When PaPuS3 in Pnma is calculated with r2SCAN, the energy above hull is 0.0 meV/atom, the cohesive energy is 5.76 eV/atom, the states at Fermi level is 0.43 per eV per atom, the unenhanced Sommerfeld coefficient is 5.05 mJ/(mol K²), the density is 8.44 g/cm³ and the formation energy with spin-orbit coupling is -2.041 eV/atom.

When As4 Ba4 Ga1 in P4_2/nmc is calculated with r2SCAN+rVV10, the energy above hull is 62 meV/atom, the cohesive energy is 3.88 eV/atom, the states at Fermi level is 0.75 per eV per atom, the unenhanced Sommerfeld coefficient is 15.93 mJ/(mol K²) and the density is 5.08 g/cm³.

When Ni8Al2Sb in C2/m is calculated with r2SCAN, the energy above hull is 82 meV/atom, the cohesive energy is 4.54 eV/atom, the states at Fermi level is 0.79 per eV per atom, the unenhanced Sommerfeld coefficient is 20.6 mJ/(mol K²), the density is 8.34 g/cm³ and the formation energy with spin-orbit coupling is -0.272 eV/atom.

We ran r2SCAN on Li3 Sn4 Zn2 in P6_3/mmc and found that its energy above hull is 0.0 meV/atom, its cohesive energy is 2.58 eV/atom, its states at Fermi level is 0.20 per eV per atom, its unenhanced Sommerfeld coefficient is 4.14 mJ/(mol K²), its density is 5.34 g/cm³ and its formation energy with spin-orbit coupling is -0.282 eV/atom.

When Ga1 N2 Y1 in Pna2_1 is calculated with r2SCAN, harmonic, the vibrational entropy at 298 K by r2SCAN is 80.8 J/(mol K), the highest phonon at Γ without the LO shift by r2SCAN is 670 cm⁻¹, the most imaginary phonon (negative, or 0 if there is none) by r2SCAN is 0 cm⁻¹, the lowest optical phonon at Γ (negative if imaginary) by r2SCAN is 99 cm⁻¹, the mean phonon frequency by r2SCAN is 351 cm⁻¹ and the zero-point energy by r2SCAN is 65.3 meV per atom.

We ran r2SCAN on Au1 Ga1 La1 in P-6m2 and found that its energy above hull is 22 meV/atom, its cohesive energy is 4.28 eV/atom, its states at Fermi level is 0.45 per eV per atom, its unenhanced Sommerfeld coefficient is 3.21 mJ/(mol K²), its density is 9.50 g/cm³ and its formation energy with spin-orbit coupling is -0.906 eV/atom.

When O5 Sr1 Ti1 V1 in C2/c is calculated with r2SCAN, the energy above hull is 53 meV/atom, the cohesive energy is 6.28 eV/atom, the states at Fermi level is 0.13 per eV per atom, the unenhanced Sommerfeld coefficient is 2.40 mJ/(mol K²) and the density is 4.27 g/cm³.

We ran r2SCAN+rVV10 on P2 Rb1 S7 V1 in C2 and found that its isochoric heat capacity (50 K) is 69 J/(mol K), its isochoric heat capacity (100 K) is 134 J/(mol K), its isochoric heat capacity (200 K) is 204 J/(mol K), its isochoric heat capacity (298 K) is 234 J/(mol K), its isochoric heat capacity (600 K) is 263 J/(mol K) and its isochoric heat capacity (1000 K) is 270 J/(mol K).

When Ga3 In5 Mg3 in P-62m is calculated with r2SCAN, the energy above hull is 112 meV/atom, the cohesive energy is 2.34 eV/atom, the states at Fermi level is 0.39 per eV per atom, the unenhanced Sommerfeld coefficient is 10.0 mJ/(mol K²) and the density is 5.61 g/cm³.

When Y2HfPt3Si4 in P-4m2 is calculated with r2SCAN, the energy above hull is 81 meV/atom, the cohesive energy is 6.11 eV/atom, the states at Fermi level is 0.32 per eV per atom, the unenhanced Sommerfeld coefficient is 7.6 mJ/(mol K²), the density is 9.70 g/cm³ and the formation energy with spin-orbit coupling is -1.078 eV/atom.

We ran r2SCAN on Ca1 In5 Y4 in P4/mmm and found that its energy above hull is 17 meV/atom, its cohesive energy is 3.65 eV/atom, its states at Fermi level is 0.55 per eV per atom, its unenhanced Sommerfeld coefficient is 13.0 mJ/(mol K²) and its density is 6.00 g/cm³.

We ran r2SCAN on Ag2 In1 Mg1 Zn1 in P3m1 and found that its energy above hull is 46 meV/atom, its cohesive energy is 2.35 eV/atom, its states at Fermi level is 0.25 per eV per atom, its unenhanced Sommerfeld coefficient is 2.90 mJ/(mol K²) and its density is 7.12 g/cm³.

We ran r2SCAN on Eu1 Ge2 Li1 in Pnma and found that its energy above hull is 0.0 meV/atom, its cohesive energy is 3.53 eV/atom, its states at Fermi level is 0.58 per eV per atom, its unenhanced Sommerfeld coefficient is 5.48 mJ/(mol K²) and its density is 5.87 g/cm³.

When Ba1 Sn1 Zn1 in P6_3/mmc is calculated with r2SCAN, the isochoric heat capacity (50 K) is 41.7 J/(mol K), the isochoric heat capacity (100 K) is 62.4 J/(mol K), the isochoric heat capacity (200 K) is 71.4 J/(mol K), the isochoric heat capacity (298 K) is 73.2 J/(mol K), the isochoric heat capacity (600 K) is 74.4 J/(mol K) and the isochoric heat capacity (1000 K) is 74.7 J/(mol K).

When B14 Ca7 Rh20 in Fmmm is calculated with r2SCAN, the energy above hull is 0.0 meV/atom, the cohesive energy is 5.82 eV/atom, the states at Fermi level is 0.20 per eV per atom, the unenhanced Sommerfeld coefficient is 18.9 mJ/(mol K²) and the density is 7.66 g/cm³.

When PbAc3Te2 in Immm is calculated with r2SCAN+rVV10, the energy above hull is 0.0 meV/atom, the cohesive energy is 4.79 eV/atom, the states at Fermi level is 0.34 per eV per atom, the unenhanced Sommerfeld coefficient is 4.80 mJ/(mol K²), the density is 8.20 g/cm³ and the formation energy with spin-orbit coupling is -1.527 eV/atom.

When Ni3 Sb1 in P6_3/mmc is calculated with PBEsol+DMFT, the electronic heat capacity coefficient γ is 11.948 mJ/(mol K²).

We ran PBEsol+DMFT on Cd1 Cu3 Te6 Zn2 in P3m1 and found that its electronic heat capacity coefficient γ is 14.60 mJ/(mol K²).

We ran r2SCAN on Pt1 Ru3 Sc4 in R-3m and found that its energy above hull is 0.0 meV/atom, its cohesive energy is 5.91 eV/atom, its states at Fermi level is 0.47 per eV per atom, its unenhanced Sommerfeld coefficient is 8.88 mJ/(mol K²), its density is 8.53 g/cm³ and its formation energy with spin-orbit coupling is -0.822 eV/atom.

When ordered Ba0.25Ca0.75Pd2 in P3m1 is calculated with r2SCAN, the energy above hull is 54 meV/atom, the cohesive energy is 4.07 eV/atom, the states at Fermi level is 0.26 per eV per atom, the unenhanced Sommerfeld coefficient is 1.86 mJ/(mol K²) and the density is 7.84 g/cm³.

When Ba4 Ge1 P1 in P4/mmm is calculated with r2SCAN, the energy above hull is 7 meV/atom, the cohesive energy is 3.40 eV/atom, the states at Fermi level is 0.21 per eV per atom, the unenhanced Sommerfeld coefficient is 3.06 mJ/(mol K²) and the density is 4.48 g/cm³.

When Au8 Ga2 Mg1 in P-1 is calculated with r2SCAN, the energy above hull is 19 meV/atom, the cohesive energy is 3.38 eV/atom, the states at Fermi level is 0.22 per eV per atom, the unenhanced Sommerfeld coefficient is 5.7 mJ/(mol K²), the density is 14.89 g/cm³ and the formation energy with spin-orbit coupling is -0.223 eV/atom.

When TiRu3 in Pm-3m is calculated with r2SCAN, the lowest optical phonon at the zone centre (negative if imaginary) is 133.5 cm⁻¹, the mean linear thermal expansion coefficient at 300 K is 10.26 10⁻⁶/K, the mean Grüneisen parameter at 300 K is 2.852, the heat capacity at constant pressure at 300 K is 100.92 J/(mol K) and the entropy at 298.15 K is 143.20 J/(mol K).

We ran r2SCAN+rVV10 on amorphous 51.4HfO2–21.5Ta2O5–17.4Al2O3–9.7ZrO2 (mol%) (remark: a learned potential made the glass) and found that its vibrational entropy at 300 K is 2.27 k_B per atom and its zero-point energy is 73.9 meV/atom.

When Cu5 La12 Mg1 in Immm is calculated with r2SCAN, the energy above hull is 37 meV/atom, the cohesive energy is 3.87 eV/atom, the states at Fermi level is 1.25 per eV per atom, the unenhanced Sommerfeld coefficient is 52.9 mJ/(mol K²) and the density is 6.09 g/cm³.

We ran PBEsol+DMFT on Co3 Ni2 Pd2 in R3m and found that its electronic heat capacity coefficient γ is 220.57 mJ/(mol K²).

When CaLa2SnO6 in R-3 is calculated with r2SCAN, harmonic, the ratio of the lowest phonon gap's upper edge to its lower (1 if there is no gap) by r2SCAN is 1.03, the zero-point energy by r2SCAN is 55.3 meV per atom and the vibrational entropy at 298 K by r2SCAN is 240 J/(mol K).

When Ba2Zn2SnGe in P-6m2 is calculated with r2SCAN, the energy above hull is 14 meV/atom, the cohesive energy is 2.96 eV/atom, the states at Fermi level is 0.20 per eV per atom, the unenhanced Sommerfeld coefficient is 2.76 mJ/(mol K²), the density is 5.56 g/cm³ and the formation energy with spin-orbit coupling is -0.603 eV/atom.

We ran r2SCAN on B1 Cr2 Pt6 in Fm-3m and found that its energy above hull is 33 meV/atom, its cohesive energy is 5.59 eV/atom, its states at Fermi level is 0.82 per eV per atom, its unenhanced Sommerfeld coefficient is 17.46 mJ/(mol K²), its density is 16.37 g/cm³ and its formation energy with spin-orbit coupling is -0.313 eV/atom.

We ran PBEsol+DMFT on Fe1 Rh3 Sc4 in I4/mmm and found that its electronic heat capacity coefficient γ is 8.536 mJ/(mol K²).

When Br8 Cr1 Li5 in Cmmm is calculated with r2SCAN+U, the isochoric heat capacity (50 K) is 125 J/(mol K), the isochoric heat capacity (100 K) is 235 J/(mol K), the isochoric heat capacity (200 K) is 311 J/(mol K), the isochoric heat capacity (298 K) is 330 J/(mol K), the isochoric heat capacity (600 K) is 344 J/(mol K) and the isochoric heat capacity (1000 K) is 347 J/(mol K).

We ran r2SCAN on ordered Ta0.5Nb0.5Zn2 in F-43m and found that its energy above hull is 2 meV/atom, its cohesive energy is 3.57 eV/atom, its states at Fermi level is 0.38 per eV per atom, its unenhanced Sommerfeld coefficient is 2.64 mJ/(mol K²), its density is 10.13 g/cm³ and its formation energy with spin-orbit coupling is -0.194 eV/atom.